DFT results

| Formula | Space group | Theory | Result |
|---|---|---|---|
| SbOSe | #5 | r²SCAN+rVV10 | 5s orbital population per Sb atom (occupied states) 1.7; centroid of the occupied Sb 5s PDOS (E_VBM = 0) -7.76 eV; 5p orbital population per Sb atom (occupied states) 1.7; centroid of the occupied Sb 5p PDOS (E_VBM = 0) -4.29 eV; 2p orbital population per O atom (occupied states) 5.0; centroid of the occupied O 2p PDOS (E_VBM = 0) -4.26 eV |
| NbCa₃As₃O | #62 | r2SCAN meta-GGA | 2p orbital population per O atom (occupied states) 5.0; centroid of the occupied O 2p PDOS (E_VBM = 0) -4.75 eV |
| C₁₈H₂₂CuN₄O₈S₂ | #2 | r²SCAN+rVV10 | 2p orbital population per C atom (occupied states) 2.7; centroid of the occupied C 2p PDOS (E_VBM = 0) -5.78 eV; 2p orbital population per O atom (occupied states) 4.8; centroid of the occupied O 2p PDOS (E_VBM = 0) -4.03 eV; 3p orbital population per S atom (occupied states) 1.4; centroid of the occupied S 3p PDOS (E_VBM = 0) -7.31 eV |
| Bi₂PtY₅ | #62 | r²SCAN+rVV10 | 6p orbital population per Bi atom (occupied states) 3.8; Bi 6p-band center vs. EF (occupied states) -3.09 eV |
| La2Zr2O7 | C2/m | r2SCAN meta-GGA | 2p orbital population per O atom (occupied states) 4.8; centroid of the occupied O 2p PDOS (E_VBM = 0) -1.43 eV |
| Ir₄La₂GeSb₃ | #115 | r2SCAN meta-GGA | 5p orbital population per Sb atom (occupied states) 3.2; Sb 5p-band center vs. EF (occupied states) -4.44 eV |
| Nd₅LaN₆ | #12 | r2SCAN meta-GGA | 2p orbital population per N atom (occupied states) 4.1; centroid of the occupied N 2p PDOS (E_VBM = 0) -1.37 eV |
| CaPd2P2 | I4/mmm | r2SCAN meta-GGA | 4d orbital population per Pd atom (occupied states) 9.3; Pd 4d-band center vs. EF (occupied states) -3.66 eV; 3p orbital population per P atom (occupied states) 3.9; P 3p-band center vs. EF (occupied states) -4.63 eV |
| AlIrHf | #62 | r2SCAN meta-GGA | 5d orbital population per Hf atom (occupied states) 2.9; Hf 5d-band center vs. EF (occupied states) -3.09 eV; 5d orbital population per Ir atom (occupied states) 8.1; Ir 5d-band center vs. EF (occupied states) -3.49 eV; 3p orbital population per Al atom (occupied states) 2.3; Al 3p-band center vs. EF (occupied states) -3.81 eV |
| ScCoTlCl₆ | #5 | r²SCAN+U+rVV10 | 3p orbital population per Cl atom (occupied states) 5.5; centroid of the occupied Cl 3p PDOS (E_VBM = 0) -2.14 eV |
| KICl₂ | #14 | r²SCAN+rVV10 | 3p orbital population per K atom (occupied states) 6.0; centroid of the occupied K 3p PDOS (E_VBM = 0) -12.09 eV; 5p orbital population per I atom (occupied states) 4.8; centroid of the occupied I 5p PDOS (E_VBM = 0) -1.54 eV; 3p orbital population per Cl atom (occupied states) 5.5; centroid of the occupied Cl 3p PDOS (E_VBM = 0) -2.11 eV |
| YGaSi | I41md | r2SCAN meta-GGA | 4d orbital population per Y atom (occupied states) 2.2; Y 4d-band center vs. EF (occupied states) -2.74 eV; 4s orbital population per Ga atom (occupied states) 0.9; Ga 4s-band center vs. EF (occupied states) -8.56 eV; 4p orbital population per Ga atom (occupied states) 2.4; Ga 4p-band center vs. EF (occupied states) -4.22 eV |
| AlInP₂Se₈ | #16 | r²SCAN+rVV10 | 5s orbital population per In atom (occupied states) 1.0; centroid of the occupied In 5s PDOS (E_VBM = 0) -5.84 eV; 5p orbital population per In atom (occupied states) 1.6; 3p orbital population per Al atom (occupied states) 1.6; 3p orbital population per P atom (occupied states) 2.9; 4p orbital population per Se atom (occupied states) 4.4 |
| LaAgSnSe3 | Cmcm | r²SCAN+rVV10 | 4d orbital population per Ag atom (occupied states) 9.7; centroid of the occupied Ag 4d PDOS (E_VBM = 0) -4.05 eV; 5d orbital population per La atom (occupied states) 1.9; 4f orbital population per La atom (occupied states) 0.2; centroid of the occupied La 4f PDOS (E_VBM = 0) -1.23 eV; 5s orbital population per Sn atom (occupied states) 1.9 |
| LiNbO3-type OsLiO₃ | - | r2SCAN meta-GGA | 5d orbital population per Os atom (occupied states) 5.3; centroid of the occupied Os 5d PDOS (E_VBM = 0) -4.57 eV; 2p orbital population per O atom (occupied states) 4.9; centroid of the occupied O 2p PDOS (E_VBM = 0) -4.47 eV |
| Zr₃Mg₅ | #65 | r2SCAN meta-GGA | 4d orbital population per Zr atom (occupied states) 3.6; Zr 4d-band center vs. EF (occupied states) -1.22 eV |
| Au2Al | Pnma | r2SCAN meta-GGA | 5d orbital population per Au atom (occupied states) 9.6; Au 5d-band center vs. EF (occupied states) -5.57 eV; 3p orbital population per Al atom (occupied states) 2.5; Al 3p-band center vs. EF (occupied states) -4.80 eV |
| CaNb3Se6 | P63/mcm | r2SCAN meta-GGA | 4d orbital population per Nb atom (occupied states) 4.2; Nb 4d-band center vs. EF (occupied states) -2.56 eV; 4p orbital population per Se atom (occupied states) 4.5; Se 4p-band center vs. EF (occupied states) -3.30 eV |
| Cu₂YGdO₄ | #164 | r2SCAN meta-GGA | 3d orbital population per Cu atom (occupied states) 9.6; centroid of the occupied Cu 3d PDOS (E_VBM = 0) -0.99 eV; 2p orbital population per O atom (occupied states) 5.0; centroid of the occupied O 2p PDOS (E_VBM = 0) -3.57 eV |
| Zr3Rh4 | R-3 | r2SCAN meta-GGA | 4d orbital population per Zr atom (occupied states) 2.9; Zr 4d-band center vs. EF (occupied states) -2.97 eV; 4d orbital population per Rh atom (occupied states) 8.3; Rh 4d-band center vs. EF (occupied states) -2.94 eV |
| Cr₃V₃Si₂ | #25 | r2SCAN meta-GGA | 3d orbital population per V atom (occupied states) 4.0; V 3d-band center vs. EF (occupied states) -1.95 eV; 3d orbital population per Cr atom (occupied states) 5.3; Cr 3d-band center vs. EF (occupied states) -2.06 eV; 3p orbital population per Si atom (occupied states) 3.1; Si 3p-band center vs. EF (occupied states) -3.98 eV |
| Mg4HfPd15 | P4/mmm | r2SCAN meta-GGA | 5d orbital population per Hf atom (occupied states) 2.7; Hf 5d-band center vs. EF (occupied states) -3.16 eV; 4d orbital population per Pd atom (occupied states) 9.4; Pd 4d-band center vs. EF (occupied states) -2.63 eV |
| W₂V₂Ta | #166 | r2SCAN meta-GGA | 5d orbital population per Ta atom (occupied states) 4.1; Ta 5d-band center vs. EF (occupied states) -2.23 eV; 3d orbital population per V atom (occupied states) 3.9; V 3d-band center vs. EF (occupied states) -1.42 eV; 5d orbital population per W atom (occupied states) 5.1; W 5d-band center vs. EF (occupied states) -2.17 eV |
| CuTaGe | #62 | r2SCAN meta-GGA | 5d orbital population per Ta atom (occupied states) 4.2; Ta 5d-band center vs. EF (occupied states) -2.91 eV; 3d orbital population per Cu atom (occupied states) 9.7; Cu 3d-band center vs. EF (occupied states) -4.25 eV; 4s orbital population per Ge atom (occupied states) 1.3; Ge 4s-band center vs. EF (occupied states) -10.45 eV |
| CsUP₂O₈ | #12 | r²SCAN+U | 3p orbital population per P atom (occupied states) 1.0; centroid of the occupied P 3p PDOS (E_VBM = 0) -4.85 eV; 2p orbital population per O atom (occupied states) 4.9; centroid of the occupied O 2p PDOS (E_VBM = 0) -2.73 eV |
| La3Ni7Ru2 | R-3m | r2SCAN meta-GGA | 5d orbital population per La atom (occupied states) 2.5; La 5d-band center vs. EF (occupied states) -2.85 eV; 4f orbital population per La atom (occupied states) 0.3; La 4f-band center vs. EF (occupied states) -1.85 eV; 3d orbital population per Ni atom (occupied states) 8.8; Ni 3d-band center vs. EF (occupied states) -1.93 eV |
| PdNi₃Ti₂HfAs₄ | #6 | r2SCAN meta-GGA | 4d orbital population per Pd atom (occupied states) 9.1; Pd 4d-band center vs. EF (occupied states) -4.02 eV; 4s orbital population per As atom (occupied states) 1.6; As 4s-band center vs. EF (occupied states) -12.24 eV; 4p orbital population per As atom (occupied states) 3.8; As 4p-band center vs. EF (occupied states) -4.42 eV |
| Sr₂BaSbN | #123 | r²SCAN+rVV10 | 5p orbital population per Ba atom (occupied states) 5.9; Ba 5p-band center vs. EF (occupied states) -13.43 eV; 5s orbital population per Sb atom (occupied states) 1.8; Sb 5s-band center vs. EF (occupied states) -8.83 eV; 5p orbital population per Sb atom (occupied states) 4.8; Sb 5p-band center vs. EF (occupied states) -2.03 eV |
| hexagonal ReB₂ | - | r2SCAN meta-GGA | 5d orbital population per Re atom (occupied states) 5.7; Re 5d-band center vs. EF (occupied states) -3.93 eV; 2p orbital population per B atom (occupied states) 2.4; B 2p-band center vs. EF (occupied states) -5.25 eV |
| TlAsTeO₆ | #149 | r2SCAN meta-GGA | 2p orbital population per O atom (occupied states) 4.9; centroid of the occupied O 2p PDOS (E_VBM = 0) -3.07 eV |
| BaIn2Ge2 | I4/mmm | r2SCAN meta-GGA | 4s orbital population per Ge atom (occupied states) 1.5; Ge 4s-band center vs. EF (occupied states) -8.07 eV; 4p orbital population per Ge atom (occupied states) 2.9; Ge 4p-band center vs. EF (occupied states) -2.66 eV |
| Ga₃IrTi₆ | #11 | r2SCAN meta-GGA | 4p orbital population per Ga atom (occupied states) 2.5; Ga 4p-band center vs. EF (occupied states) -2.92 eV |